Computed values

Q: What does HSEsol give for BaCdAs2 [Imm2]?
A: The cell volume V is 424.2 Å³ and the number of formula units Z is 4.